[DFT (r2SCAN)] monoclinic K₂SrZn₂O₄ (space group No. 12): splitting of the top two valence bands = 0.00 eV
[DFT (r2SCAN)] tetragonal MgGaRhO₄ (space group No. 91): splitting of the top two valence bands = 0.06 eV
[r2SCAN+rVV10] cubic Fr₂RbYCl₆ (space group No. 225): splitting of the top two valence bands = 0.00 eV
[DFT (r2SCAN)] hexagonal KBaPdH₃ (space group No. 194): splitting of the top two valence bands = 0.60 eV
[r2SCAN+rVV10] monoclinic Zn₃AsI₃ (space group No. 6): splitting of the top two valence bands = 0.14 eV
[DFT (r2SCAN)] orthorhombic CuScSnS₄ (space group No. 74): splitting of the top two valence bands = 0.00 eV
[DFT (r2SCAN)] PdF2 (space group P3121): splitting of the top two valence bands = 0.02 eV
[DFT (r2SCAN)] half-Heusler ScNiSb (space group F-43m): splitting of the top two valence bands = 0.00 eV
[DFT (r2SCAN)] monoclinic Ba₂Mg(OH)₆ (space group No. 14): splitting of the top two valence bands = 0.00 eV
[DFT (r2SCAN)] tetragonal HfZrSi₂O₈ (space group No. 119): splitting of the top two valence bands = 0.17 eV
[DFT (r2SCAN)] monoclinic La₃O₃(AsO₄) (space group No. 12): splitting of the top two valence bands = 0.00 eV
[DFT (r2SCAN)] Ho2Ge2O7 (space group P41212): splitting of the top two valence bands = 0.00 eV
[r2SCAN+rVV10] monoclinic Rb₃Ho₂YS₆ (space group No. 12): splitting of the top two valence bands = 0.00 eV
[r2SCAN+rVV10] rhombohedral LiTlGa₂Cl₈ (space group No. 148): splitting of the top two valence bands = 0.00 eV
[r2SCAN+rVV10] elpasolite Cs₂NaLuCl₆ (space group No. 225): splitting of the top two valence bands = 0.00 eV
[r2SCAN+rVV10] tetragonal TbOAt (space group No. 129): splitting of the top two valence bands = 0.00 eV